1. MgTa3B8 (space group P6/mmm): r2SCAN meta-GGA reflectance at a wavelength of 450 nm 50 %, reflectance at a wavelength of 550 nm 51 %, reflectance at a wavelength of 633 nm 61 %, reflectance at a wavelength of 650 nm 63 %
2. C2/c LuNbO4(010) on Pnna GeAsSe(001): r²SCAN+rVV10 W_sep 0.43 J m⁻², closest atomic contact across the interface 3.03 Å, interface dipole barrier 0.53 eV
3. Na6CdCl8 (space group Fm-3m), Cl vacancy (V_Cl), reduced coordinates (0.24, 0, 0), position 24e: r²SCAN with HSE06 band edges (remark: further charges may be stable) PL FWHM (300 K, hole capture, initial charge -1) 0.71 eV
4. Ba2HfVS6 (space group Fm-3m): r2SCAN meta-GGA logarithmic volume derivative of the magnetic moment 2.79, modulus of hydrostatic compression 77.4 GPa
5. BeHgS2 (space group R3m): PET-MAD-S 1.6 (machine-learned potential) (remark: without LO-TO splitting) top zone-centre optical mode 603 cm^-1
6. SnGe3O8 (space group Immm): r2SCAN meta-GGA enthalpy of formation -1.79 eV per atom
7. In3GaP3As (space group Amm2), +2% (001) biaxial strain: r2SCAN meta-GGA cell volume per atom 25.4 Å³ per atom
8. scandium(III) sulfide (Sc2S3) (space group C2/m), substitutional Mg impurity at the Sc site (Mg_Sc), Wyckoff 2d, x = 0, y = 0.5, z = 0.5: HSE06 hybrid DFT (remark: further charges may be stable) charge-state transition level (1-/1+) referenced to the VBM 0.11 eV, charge-state transition level (1-/1+) under the CBM 1.81 eV